Ir2CuZn3 in P2/m; PBEsol (remark: doubtful: it relaxed to a cell whose proportions differ from the given one's by over 8%); conventional cell volume (6 atoms) 78.59 Å³
Sc$_{2}$CoNiO$_{6}$ in P2$_{1}$/c; r2SCAN; conventional cell volume (20 atoms) 190.6 Å³
KTl$_{2}$VO$_{4}$ in Pmn2$_{1}$; r²SCAN+rVV10; unit-cell volume (Z = 2) 323.8 Å³
Sr$_{4}$AuIn$_{3}$ in Pmm2; HSE06; conventional cell volume 277.4 Å³; number of atoms in the cell 8; volume per atom 34.68 Å³
NaIO$_{3}$ (sodium iodate) in R3c; optPBE-vdW; unit cell volume (hexagonal axes, 30 atoms) 478.3 Å³; volume per atom 15.94 Å³
Ba(N$_{3}$)Cl in I$\bar{4}$m2; r2SCAN; cell volume V 232.5 Å³; number of atoms in the cell 10; volume per atom 23.25 Å³
Ba$_{3}$TiSn$_{2}$O$_{9}$ in P$\bar{3}$m1; PBEsol; unit-cell volume (15 atoms) 203.3 Å³
KAuCdTe2 in P2/c; PET-MAD-S 1.6 (machine-learned potential); unit cell volume (Z = 2) 346.5 Å³
LiSrAs in P4/nmm; r2SCAN; unit cell volume 140.0 Å³; number of atoms in the cell 6
BiCuTe$_{2}$ in P3m1; r²SCAN+rVV10; cell volume V (4 atoms) 117.0 Å³
LuNbAl$_{4}$ in F$\bar{4}$3m; MACE-MPA-0 (machine-learned potential); volume of the unit cell (Z = 4) 419.2 Å³
Nb$_{4}$CoNi$_{3}$Ge$_{4}$ in I$\bar{4}$2m; PBEsol; volume of the unit cell (24 atoms) 335.1 Å³; volume per atom 13.96 Å³
Cs$_{2}$NaSbO$_{4}$ in I$\bar{4}$; B1WC; unit cell volume (16 atoms) 339.9 Å³
Li2Pt2Ga in Immm; PBEsol; volume of the conventional unit cell 153.7 Å³; number of formula units Z 2
Sc$_{2}$ZrTiAg$_{8}$ in I4/mmm; HSE06; unit cell volume (24 atoms) 443.5 Å³; volume per atom 18.48 Å³
C10H18N4O4S3 in P-1; r²SCAN+rVV10; conventional cell volume 769.9 Å³; number of atoms in the cell 78
Nb2VN3 in R32; PET-MAD-S 1.6 (machine-learned potential); unit cell volume (hexagonal axes, 18 atoms) 183.6 Å³; volume per atom 10.20 Å³
Co$_{5}$Ga$_{6}$ in Immm; r2SCAN; conventional cell volume 272.8 Å³; number of formula units Z 2
NaBrF$_{2}$ in P6$_{3}$/mmc; PET-MAD-S 1.6 (machine-learned potential); unit cell volume 145.1 Å³; number of atoms in the cell 8
Ti$_{2}$Si$_{2}$O$_{7}$ in C2/m; r2SCAN (remark: doubtful: it relaxed to a cell whose proportions differ from the given one's by over 8%); unit cell volume 242.6 Å³; number of atoms in the cell 22
Hf$_{4}$Fe$_{3}$Pt in P4/mmm; LDA; cell volume (8 atoms) 121.0 Å³; volume per atom 15.13 Å³
K$_{2}$SnF$_{6}$ (potassium hexafluorostannate) in P$\bar{3}$m1; PBEsol; cell volume V 138.9 Å³; number of atoms in the cell 9
Hf$_{3}$BN$_{2}$ in Immm; TM; volume of the unit cell 146.0 Å³; number of formula units Z 2; volume per atom 12.17 Å³
KNiF$_{5}$ in Pna2$_{1}$; r2SCAN; cell volume (Z = 4) 385.8 Å³